First-principles data

1. Ti6NiAl in Pm-3: MEAM (force field) cell volume V (8 atoms) 129.9 Å³, volume per atom 16.24 Å³
2. Li3TeF in #221: r²SCAN cell volume V 72.86 Å³, number of atoms in the cell 5
3. germanium monosulfide (GeS) in #160: AM05 cell volume V (hexagonal axes, Z = 3) 119.4 Å³, volume per atom 19.90 Å³
4. TiNb4S8 in #194: r²SCAN cell volume V 476.1 Å³, number of formula units Z 2
5. Cs2Co3RhF12 in #12: r2SCAN+U cell volume V 563.8 Å³, number of atoms in the cell 36
6. MnCo in #51: r²SCAN (remark: doubtful) cell volume V 48.57 Å³, number of formula units Z 2, volume per atom 12.14 Å³
7. Na2Se2O7 in #2: r²SCAN cell volume V 308.0 Å³, number of formula units Z 2
8. SrSn2 in #164: r²SCAN cell volume V 99.33 Å³, number of formula units Z 1
9. TaSnSe2 in #187: GGA-PBEsol cell volume V (4 atoms) 91.53 Å³
10. Mg3WRh4 in #123: r²SCAN cell volume V (Z = 1) 117.1 Å³
11. HfZrNi2Au in #65: GGA-PBEsol cell volume V (20 atoms) 313.7 Å³, volume per atom 15.68 Å³
12. RbCoFe2Cl8 in #2: r2SCAN+U+rVV10 cell volume V 314.5 Å³, number of atoms in the cell 12